DFT results

At the r²SCAN+rVV10 level, platinum diselenide (0001) [P$\bar{3}$m1] on top of titanium disilicide (010) [Cmcm] shows an interfacial work of separation of 1.41 J/m^2, a shortest distance across the interface of 2.50 angstrom and a work function difference (PtSe$_2$ minus TiSi$_2$) of 1.09 eV. At the r²SCAN+rVV10 level, platinum(100) [Fm$\bar{3}$m] on top of vanadium phosphide (10$\bar{1}$0) [P6$_3$/mmc] shows an interfacial work of separation of 4.18 J/m^2, a shortest distance across the interface of 2.28 angstrom and a work function difference (Pt minus VP) of 0.924 eV. At the r²SCAN+rVV10 level, P-31m CaSb2O6(10-12) on Fm-3m SnTe(100) shows an interfacial work of separation of 0.83 J/m^2, a shortest distance across the interface of 2.06 angstrom and an interface dipole of 0.96 eV. According to r²SCAN+rVV10, the vanadium nitride (110)/silver(001) interface has an interfacial work of separation of 1.98 J/m^2, an interfacial work of adhesion (bounded above by 2γ of the metal) of 1.98 J/m^2, a Young's contact angle of 57.9 degrees and an equilibrium interface separation d$_{eq}$ of 2.21 angstrom. At the r²SCAN+rVV10 level, F-43m GaP(110) on R3m BaTiO3(11-20) shows an interfacial work of separation of 1.25 J/m^2, a shortest distance across the interface of 1.97 angstrom and an interface dipole of 2.18 eV. At the r²SCAN+rVV10 level, Fm-3m HfN(100) on F-43m NbRuSb(100) (remark: this method failed a lab check: work of separation) shows an interfacial work of separation of 3.17 J/m^2. According to r²SCAN+rVV10, silver pertechnetate (001) [I4$_1$/a] on top of boron nitride (100) [F$\bar{4}$3m] has an interfacial work of separation of 4.04 J/m^2, a shortest distance across the interface of 1.45 angstrom and an interface dipole of -2.82 eV. According to r²SCAN+rVV10, potassium chloride (100) [Fm$\bar{3}$m] on top of barium zinc oxysulfide (010) [Cmcm] has an interfacial work of separation of 0.268 J/m^2, a shortest distance across the interface of 3.05 angstrom and an interface dipole of -1.43 eV.